Computed values

PBE0 gives Fe on Ga's site next to interstitial H in beta-Ga2O3 (C2/m) a binding energy (Fe$_\text{Ga}$ (q = +1) + H$_\text{i}$ (q = +1) ⇌ (Fe$_\text{Ga}$–H$_\text{i}$) (q = +2), positive if bound) of -0.31 eV, a binding energy (Fe$_\text{Ga}$ (q = 0) + H$_\text{i}$ (q = +1) ⇌ (Fe$_\text{Ga}$–H$_\text{i}$) (q = +1), positive if bound) of 0.02 eV and a binding energy (Fe$_\text{Ga}$ (q = -1) + H$_\text{i}$ (q = +1) ⇌ (Fe$_\text{Ga}$–H$_\text{i}$) (q = 0), positive if bound) of 0.70 eV. r²SCAN gives Cu$_8$In$_3$Sn (P3m1) an electron occupation of the 5s subshell per tin atom of 1.5, a DOS-weighted average of E − E$_F$ over occupied Sn 5s states of -7.24 eV, an electron occupation of the 5p subshell per tin atom of 2.9 and a DOS-weighted average of E − E$_F$ over occupied Sn 5p states of -4.22 eV. r²SCAN+U+rVV10 gives K$_4$NiBr$_6$ (R$\bar{3}$c) a saturation magnetic polarisation J$_s$ of 0.069 T. r²SCAN predicts that La$_4$ZnGeO (Cmcm) has a mean atoms-in-molecules (AIM) charge on La of 1.28 e, a mean atoms-in-molecules (AIM) charge on Zn of -1.69 e, a mean atoms-in-molecules (AIM) charge on Ge of -2.00 e and a mean atoms-in-molecules (AIM) charge on O of -1.45 e. r²SCAN+rVV10 predicts that ZnInGaTe$_2$S$_2$ (C2) has a shear modulus of 21.7 GPa, an E of 55.1 GPa, a negative ratio of transverse to axial strain of 0.27, a calculated density of 4.98 g/cm³, a K of 40.0 GPa and a universal anisotropy factor A$_U$ of 1.1. r²SCAN+SOC gives Cu$_3$Al$_5$ (Amm2) an average volume per atom of 14.0 Å^3/atom. r²SCAN gives Mg$_8$Pd$_9$Sn$_8$ (F$\bar{4}$3m) an average volume per atom of 20.1 Å^3/atom. r²SCAN gives YRhZnSi$_2$ (I$\bar{4}$m2) a 4d-projected local density of states at the Fermi level per eV per yttrium atom of 0.55, a 4d-projected local density of states at the Fermi level per eV per rhodium atom of 0.46, a 3d-projected local density of states at the Fermi level per eV per zinc atom of 0.021 and a 3p-projected local density of states at the Fermi level per eV per silicon atom of 0.26. r²SCAN gives MoNiP$_8$ (P$\bar{3}$1c) a bulk modulus of 146 GPa. r²SCAN+rVV10 predicts that Mg2Ga2SeS4 (P-3m1) has a magnitude of the Ga quadrupole coupling constant of 28.8 MHz, a highest Ga NQR frequency of 14.4 MHz, a principal EFG component V$_{zz}$ at the Se site of 4.64 ×10²¹ V/m² and a η$_Q$(Se) of 0.00. r²SCAN shifted to the HSE06 gap predicts that BaCmSi$_4$N$_7$ (P6$_3$mc) has a direct absorption onset at α = 1 μm⁻¹ of 4.48 eV, a calculated onset–gap separation (E$_{onset}$ − E$_{gap}$) of 0.67 eV, a direct absorption onset at α = 10 μm⁻¹ of 4.97 eV, a coefficient of direct absorption for 589 nm light of 0.00 per μm and a η$_{max}$ of an ideal 0.5 μm thick solar cell (direct transitions only) of 0.0 %. r²SCAN+D3(BJ) gives Sn$_2$HfGeAs$_4$ (Cm) an average electron effective mass of 0.58 mₑ. HSE06 predicts that NpBrClF (R3m) has a calculated VBM–CBM gap of 3.47 eV. r²SCAN+rVV10 with HSE06 band edges gives a lanthanum substitutional on mercury in HgGa$_4$Sb$_4$Te (R3m) (in the growth that favours it most) a defect formation energy of the +1 charge state for E$_F$ at the valence band edge of 1.55 eV, a defect formation energy of the 0 charge state for E$_F$ at the valence band edge of 2.12 eV and a defect formation energy of the -1 charge state for E$_F$ at the valence band edge of 3.15 eV. r²SCAN predicts that YZnAl (Pnma) has a ρλ along the worst axis of 24.5 ×10⁻¹⁶ Ω m² and a spin polarisation of the current of 12 %. HSE06 gives sulfur-vacancy-assisted migration of sulfur-site chlorine in bulk 2H-molybdenum disulfide (singly positive) (remark: In r2SCAN, at the highest saddle, a mostly empty level lies below the host's valence edge, so the defect may not quite hold this charge there) an E$_{mig}$ within the (0 0 1) plane of 3.11 eV and a peak energy of the highest guest-atom jump of 3.11 eV. r²SCAN+U+rVV10 gives Sc2Ti2O7 (C2/m) a formation energy of -3.56 eV per atom. r²SCAN predicts that SrYIrO$_6$ (P$\bar{3}$1c) has a magnetic transition temperature (MFA) of 180 K, a Weiss temperature of 180 K and a total magnon bandwidth W$_{mag}$ of 64 meV. r²SCAN+U predicts that the CuNiO$_2$(10$\bar{1}$) surface (C2/m) has a surface IP of 5.19 eV. r²SCAN+DMFT at 600 K with a fixed double counting gives DyMnNi$_4$ (F$\bar{4}$3m) (double counting: fixed, bands: r2scan, kelvin: 600) a sensitivity of the electrical resistivity to a factor-of-ten decrease in the assumed scattering rate of 56 %. r²SCAN gives Ca2In17 (R-3m) an electron occupation of the 5s subshell per indium atom of 1.2, a DOS-weighted average of E − E$_F$ over occupied In 5s states of -5.16 eV, an electron occupation of the 5p subshell per indium atom of 2.0 and a DOS-weighted average of E − E$_F$ over occupied In 5p states of -3.15 eV. HSE06 + spin-orbit coupling gives the interface of Si$_{1-x}$Ge$_x$ (x = 0.03125) with Si$_{1-x}$Ge$_x$ (x = 0.5), (001) orientation, at the in-plane lattice constant of Si a conduction band step from Si$_{0.96875}$Ge$_{0.03125}$ to Si$_{0.5}$Ge$_{0.5}$ of 0.172 eV, a valence band step from Si$_{0.5}$Ge$_{0.5}$ to Si$_{0.96875}$Ge$_{0.03125}$ of -0.488 eV, a calculated energy gap of Si$_{0.96875}$Ge$_{0.03125}$ of 1.097 eV and a calculated energy gap of Si$_{0.5}$Ge$_{0.5}$ of 0.781 eV. r²SCAN predicts that AgNiZn2 (P4/mmm) (on the lattice of RhNiZn2) has a minimum optical phonon frequency ω$_{min}$ at the Γ point (imaginary modes negative) of 60.98 cm⁻¹. r²SCAN+rVV10 shifted to the HSE06 gap gives Ba2In5P5 (Pnma) a calculated onset–gap separation (E$_{onset}$ − E$_{gap}$) of 0.36 eV, a direct absorption onset at α = 10 μm⁻¹ of 2.10 eV, a coefficient of direct absorption for 589 nm light of 10 per μm and a η$_{max}$ of an ideal 0.5 μm thick solar cell (direct transitions only) of 20.8 %. r²SCAN gives Rb$_3$AuSi$_4$ (Pmmn) a F$_{vib}$ including zero-point energy at 50 K of 28 meV per atom, a F$_{vib}$ including zero-point energy at 100 K of 21 meV per atom, a F$_{vib}$ including zero-point energy at 200 K of -6 meV per atom, a F$_{vib}$ including zero-point energy at 298 K of -43 meV per atom, a F$_{vib}$ including zero-point energy at 600 K of -200 meV per atom and a F$_{vib}$ including zero-point energy at 1000 K of -467 meV per atom. r²SCAN gives TlCuHg$_2$F$_8$ (P$\bar{1}$) a formation energy of -1.71 eV per atom. r²SCAN gives ZnSc$_2$O$_4$ (Fd$\bar{3}$m) a highest polar LO phonon frequency of 674 cm⁻¹. r²SCAN gives KAgGaF$_6$ (C2) a mean atoms-in-molecules (AIM) charge on K of 0.92 e, a mean atoms-in-molecules (AIM) charge on Ag of 1.27 e, a mean atoms-in-molecules (AIM) charge on Ga of 2.19 e and a mean atoms-in-molecules (AIM) charge on F of -0.73 e. LDA gives Co$_7$Ag (Fm$\bar{3}$m) (on the lattice of Co7Cu) a total magnetic moment per atom of 1.31 Bohr magnetons per atom. r²SCAN gives Ba$_3$In$_2$O$_5$Se (P4/mmm) a static dielectric constant κ of 32.1. r²SCAN+rVV10 with HSE06 band edges predicts that Fm-3m Al(100) on R-3m Ba2NF(10-14) (remark: this method failed a lab check: a barrier's change between two metals on one substrate) has a φ$_{Bn}$ of 0.342 eV and a φ$_{Bp}$ of 1.50 eV. r²SCAN predicts that Ti2NiIr9 (P4/mmm) has a ratio of absorption cross-section to particle volume for a small sphere suspended in water at wavelengths of 400 to 700 nm of 7.9 μm²/μm³ and a ratio of absorption cross-section to particle volume for a small sphere suspended in water at wavelengths of 700 to 1350 nm of 3.1 μm²/μm³.